At the LDA level, NiCu2Pt in F-43m, cubic shows a D(E) averaged from about 0.2 eV below to about 0.2 eV above EF of 1.017 states/eV per atom, an average vF of 2.086 10⁵ m/s, a highest spin moment of any atom of 0.000 μB and a spin polarization near the Fermi level of -38.85 %. According to GGA-PBEsol, B1 CdO (at 2 GPa) (remark: doubtful) has a D(E) averaged from about 0.2 eV below to about 0.2 eV above EF of 0.044 states/eV per atom. According to RPBE, AgCu2AuSn2 in I4mm, tetragonal has a D(E) averaged from about 0.2 eV below to about 0.2 eV above EF of 0.315 states/eV per atom. According to rSCAN, LuPd2Si2 in I4/mmm has a D(E) averaged from about 0.2 eV below to about 0.2 eV above EF of 0.452 states/eV per atom. According to optB88-vdW, RuIrAgCu in P3m1 has a D(E) averaged from about 0.2 eV below to about 0.2 eV above EF of 0.821 states/eV per atom and an average vF of 4.466 10⁵ m/s. At the GGA-PBEsol level, C15 RbBi2 (on the lattice of KBi2) (remark: doubtful) shows a D(E) averaged from about 0.2 eV below to about 0.2 eV above EF of 0.298 states/eV per atom. At the LDA level, AgAl in P63/mmc, hexagonal shows a D(E) averaged from about 0.2 eV below to about 0.2 eV above EF of 0.284 states/eV per atom and an average vF of 9.494 10⁵ m/s. At the GGA-PBE level, NaTl-type LiZn shows a D(E) averaged from about 0.2 eV below to about 0.2 eV above EF of 0.302 states/eV per atom and an average vF of 10.34 10⁵ m/s. At the GGA-PBEsol level, Zr2HfCN2 in P-3m1 shows a D(E) averaged from about 0.2 eV below to about 0.2 eV above EF of 0.284 states/eV per atom, a G_Hill of 174.8 GPa, a Young's modulus E in the Hill approximation of 427.5 GPa, a C11 of 483.6 GPa, a C12 of 133.1 GPa and a C13 of 157.8 GPa. At the r²SCAN level, GaAlNAs in P3m1 shows a D(E) averaged from about 0.2 eV below to about 0.2 eV above EF of 0.121 states/eV per atom. According to PBE+SOC, purple plague (AuAl2) in Fm-3m, cubic (-0.8% biaxial strain in the (110) plane) has a D(E) averaged from about 0.2 eV below to about 0.2 eV above EF of 0.282 states/eV per atom and an average vF of 10.29 10⁵ m/s. According to r²SCAN, WSi2Ru in Fm-3m has a D(E) averaged from about 0.2 eV below to about 0.2 eV above EF of 0.806 states/eV per atom and an average vF of 4.850 10⁵ m/s.